| formula | space group | functional | result |
|---|---|---|---|
| In2Ag2SnSb | P4mm | hybrid DFT (HSE06) | cell volume V 146.3 Å³; number of atoms in the cell 6 |
| NbSiC$_{2}$ | R3m, rhombohedral | PET-OMAD-S (machine-learned potential) | cell volume V (hexagonal axes, 12 atoms) 146.0 Å³ |
| HfTi$_{6}$Sn$_{4}$ | P$\bar{6}$m2, hexagonal | DFT (r2SCAN) | cell volume V 222.9 Å³; number of formula units Z 1 |
| In$_{4}$CN$_{3}$ | Pm$\bar{3}$m, cubic | TPSS | cell volume V 105.0 Å³; number of atoms in the cell 8 |
| Tb$_{2}$ZrAl$_{9}$ | P4/mmm, tetragonal | DFT (r2SCAN) | cell volume V 220.4 Å³; number of formula units Z 1 |
| Fe$_{2}$O(PO$_{4}$) | C2/c, monoclinic | r2SCAN+U | cell volume V (32 atoms) 359.7 Å³; volume per atom 11.24 Å³ |
| Mg2Ge2PSb3 | C2 | PBEsol+D3 | cell volume V 453.9 Å³; number of formula units Z 2 |
| cesium bismuth telluride | C2/m, monoclinic | PBE0 | cell volume V (Z = 8) 3344 Å³; volume per atom 38.00 Å³ |
| KNiCr$_{4}$S$_{8}$ | C2/m, monoclinic | DFT (r2SCAN) | cell volume V (28 atoms) 507.6 Å³ |
| barium disilicide | I4$_{1}$/amd, tetragonal | DFT (r2SCAN) | cell volume V (12 atoms) 310.6 Å³ |
| Na$_{3}$PbCl$_{6}$ | R$\bar{3}$, rhombohedral | r2SCAN+rVV10 | cell volume V (hexagonal axes) 1616 Å³; number of formula units Z 6 |
| Cu$_{4}$ZnCoPb$_{2}$Se$_{8}$ | Amm2, orthorhombic | MACE-MPA-0 (machine-learned potential) | cell volume V (Z = 2) 776.6 Å³ |